Calculated properties

crystal	space group	theory	remark	result
V2MnFe	Fm-3m	revTPSS	-	total spin moment 0.50 μB per formula unit
C10H12CoN2O8S2	C2/c	r2SCAN+rVV10	-	net moment 3.00 μB/formula unit
OsFe3B4	Pm	DFT (PBEsol)	another spin order may be lower	total magnetic moment 4.36 μB per formula unit
Hf4Zr2TiCrN4	Imm2	DFT-LDA	-	net magnetic moment 0.00 μB/formula unit
Li3Ba2AgTe4	Pmc21	r2SCAN+rVV10	-	magnetic moment 0.00 μB/formula unit
Fe5Si3	Pbam	r2SCAN meta-GGA	-	magnetic moment per formula unit 0.00 μB
Sc2BrCl2	C2/m	r2SCAN meta-GGA	-	net magnetic moment 0.00 μB/formula unit
Li2CaNbF8	I-4	r2SCAN meta-GGA	-	total spin moment 1.00 μB per formula unit
Co9Ru9InGaAl16	Pmmm	r2SCAN meta-GGA	-	magnetic moment per formula unit 0.00 μB
Fe16InGa	C2/m	HISS	another spin order may be lower	total spin moment 44.52 μB/formula unit
Li3Au	Fm-3m	r2SCAN+rVV10	-	total spin moment 0.00 μB/formula unit
Al2Ti2GeO9	C2/c	HSEsol	-	net moment per formula unit 0.00 μB
LuZnSn2	P4/nmm	r2SCAN meta-GGA	-	net magnetic moment 0.00 μB per formula unit
Na3Mn2SbS6	C2/m	r2SCAN meta-GGA	-	net magnetic moment per f.u. 0.00 Bohr magnetons
TiV2S6	C2/m	r2SCAN+rVV10	-	magnetic moment 2.07 μB per formula unit
RuO(PO4)	C2/c	DFT (PBE)	-	net magnetic moment per f.u. 0.00 Bohr magnetons
Cs2Ag2GeTe4	Ibam	r2SCAN+rVV10	-	magnetic moment 0.00 μB per formula unit
NaMn5Al4Si5O20(AsO4)	I-4c2	r2SCAN+U	the magnetic order is undecided	net moment 5.00 μB/formula unit
antifluorite Mg2Si	-	r2SCAN+rVV10	-	total magnetic moment 0.00 μB per formula unit
InVO2	C2/m	r2SCAN+U	the magnetic order is undecided	total spin moment 0.00 μB per formula unit
Mo2Fe3Si	P63/mmc	OFR2	-	net magnetic moment per f.u. 5.20 Bohr magnetons
La2FeBiO6	R-3	r2SCANh	not the ground state	magnetic moment 5.0 μB/formula unit
Cr2Se2S	C2/m	r2SCAN meta-GGA	-	magnetic moment 0.00 μB per formula unit
AgTiO2F	Pnma	r2SCAN meta-GGA	-	net magnetic moment 0.00 μB per formula unit
FeO(OH)	R3m	r2SCAN meta-GGA	-	magnetic moment per formula unit 2.50 μB
Mn3Al2Si4	C2	r2SCAN meta-GGA	the magnetic order is undecided	magnetic moment 0.97 μB per formula unit
Cd2ZnSe2S	Imm2	r2SCAN+rVV10	-	net magnetic moment 0.00 μB/formula unit
C14 Laves phase TiFe2	P63/mmc	DFT-LDA	-	magnetic moment 1.12 μB per formula unit
PdSc8In7F48	P-1	r2SCAN meta-GGA	the magnetic order is undecided	total magnetic moment 1.00 μB per formula unit
Co3AgCuIn	P3m1	DFT (PBE)	another spin order may be lower	magnetic moment 3.83 μB per formula unit
Cs3CuFeO4	C2/c	r2SCAN meta-GGA	-	magnetic moment per formula unit 0.00 μB
YPt8	I4/mmm	r2SCAN meta-GGA	-	total spin moment 0.00 μB/formula unit